Task: estimate the MACE-MPA-0 (machine-learned potential) result for V5Se4 in #87.
Answer: cell volume V (18 atoms) 287.7 Å³

Q: What does r2SCAN+rVV10 give for TlAlTe2 in #12?
A: The conventional cell volume is 525.6 Å³ and the number of formula units Z is 4.

Task: estimate the r²SCAN result for Pd2Hg2In in #127.
Answer: unit-cell volume (10 atoms) 193.8 Å³

Q: What does r²SCAN give for MgTi2Tc in #225?
A: The cell volume (16 atoms) is 259.2 Å³ and the volume per atom is 16.20 Å³.

Q: What does r2SCAN+D3(BJ) give for BeBrCl in Ima2?
A: The conventional cell volume (Z = 4) is 290.8 Å³.

Task: estimate the GGA-PBEsol result for Ca5CrSe6 in #12.
Answer: unit cell volume 579.0 Å³, number of formula units Z 2 and volume per atom 24.12 Å³

Q: What does RPBE give for PbHCl in #194?
A: The volume of the conventional unit cell is 129.0 Å³ and the number of atoms in the cell is 6.

Task: estimate the r²SCAN result for Mn3Ir5 in #65.
Answer: unit cell volume (Z = 2) 220.3 Å³

Q: What does PET-MAD-S 1.6 (machine-learned potential) give for α-cristobalite SiO2 in #92?
A: The unit cell volume is 172.4 Å³ and the number of formula units Z is 4.

Q: What does r²SCAN give for Pt2BeGa2Si in #115?
A: The unit cell volume (Z = 1) is 95.04 Å³.

Q: What does HSE give for SrSF6 in C2/m?
A: The volume of the conventional unit cell (16 atoms) is 281.0 Å³ and the volume per atom is 17.56 Å³.

Q: What does r²SCAN give for BiSn4PTe4 in #8?
A: The cell volume V is 622.4 Å³, the number of formula units Z is 2 and the volume per atom is 31.12 Å³.

Task: estimate the MACE-MPA-0 (machine-learned potential) result for In4SbP3 in #215.
Answer: unit cell volume 230.8 Å³, number of formula units Z 1 and volume per atom 28.85 Å³

Task: estimate the PET-OMAD-S (machine-learned potential) result for HfSnO4 in #65.
Answer: cell volume (12 atoms) 147.6 Å³

Task: estimate the MEAM (force field) result for MnFe in #123.
Answer: cell volume 24.17 Å³ and number of atoms in the cell 2

Task: estimate the r²SCAN result for Cr3CoPd12 in P4/mmm.
Answer: conventional cell volume 234.1 Å³ and number of atoms in the cell 16

Q: What does r²SCAN give for LiLa2Ge4Si2 in #65?
A: The unit cell volume is 385.7 Å³ and the number of atoms in the cell is 18.

Task: estimate the DFT-LDA result for HfNbSe2Te2 in #156.
Answer: conventional cell volume (6 atoms) 143.3 Å³ and volume per atom 23.89 Å³

Q: What does r2SCAN+rVV10 give for ZrHfSe4 in #10?
A: The volume of the unit cell is 152.5 Å³ and the number of atoms in the cell is 6.

Task: estimate the SCAN result for CdTe.
Answer: cell volume 275.7 Å³, number of formula units Z 4 and volume per atom 34.46 Å³

Q: What does SevenNet-0+D3(BJ) (machine-learned potential) give for Sb2OSSe in #12?
A: The conventional cell volume is 442.2 Å³, the number of formula units Z is 4 and the volume per atom is 22.11 Å³.

Q: What does PET-OMat-S (machine-learned potential) give for Mo2C in #166?
A: The conventional cell volume (hexagonal axes, 9 atoms) is 112.2 Å³ and the volume per atom is 12.47 Å³.

Q: What does BEEF-vdW give for CsHoZnTe3 in #63?
A: The conventional cell volume is 913.7 Å³, the number of formula units Z is 4 and the volume per atom is 38.07 Å³.

Q: What does vdW-DF3-opt2 give for Ti3O5(OH)2 in C2/m?
A: The volume of the unit cell (Z = 4) is 554.9 Å³.

Task: estimate the GGA-PBEsol result for Ba2TaZrO6 in #123.
Answer: unit cell volume 140.6 Å³ and number of atoms in the cell 10

Q: What does MACE-MPA-0 (machine-learned potential) give for Ca2ZnO3 in #71?
A: The conventional cell volume is 153.1 Å³ and the number of formula units Z is 2.

Task: estimate the GGA-PBEsol result for Mn3Fe2Pd in P3m1 (remark: not the ground state; doubtful).
Answer: volume of the conventional unit cell (6 atoms) 66.70 Å³

Q: What does r²SCAN give for ScFeAl in #38?
A: The cell volume V is 389.0 Å³ and the number of formula units Z is 8.

Task: estimate the MACE-MPA-0 (machine-learned potential) result for La6AgAu3 in Amm2.
Answer: conventional cell volume (Z = 2) 583.5 Å³

Q: What does r²SCAN give for Be3Te2IBr in #122?
A: The cell volume is 2825 Å³ and the number of atoms in the cell is 112.

Q: What does HSE give for Sc2V4O9 in #165?
A: The volume of the unit cell (30 atoms) is 318.0 Å³ and the volume per atom is 10.60 Å³.

Task: estimate the DFT-LDA result for W3VSi4 in Pmmm.
Answer: unit cell volume 109.3 Å³ and number of atoms in the cell 8